Simulation summary

Q: What does r2SCAN+rVV10 with HSE06 band edges give for orthorhombic Ag2BaSnSe4 (001) on a cubic NaF (100) substrate?
A: The valence band offset ΔEv (positive if lower in NaF) is 3.85 eV and the conduction band offset ΔEc (positive if lower in NaF) is -4.11 eV.

Q: What does r2SCAN+rVV10 with HSE06 band edges give for Pca21 ZrO2(110) on P2/c Lu2WO6(001)?
A: The valence band offset ΔEv (positive if lower in Lu2WO6) is 0.20 eV and the conduction band offset ΔEc (positive if lower in Lu2WO6) is 0.96 eV.

Q: What does PBEsol+DMFT at 600 K with a fixed double counting give for 1T-VS2 (double counting: fixed, kelvin: 600)?
A: The DMFT magnetic-ion character of the band-edge states (lesser of the two edge values, 0 if there is no gap or a broad band defines it) is 0.00 %.

Task: estimate the hybrid DFT (HSE06) result for the (111) facet of PbPo (No. 225) (a half layer of Pb termination above Po, from the bulk band edges).
Answer: conduction band minimum below the vacuum level 3.64 eV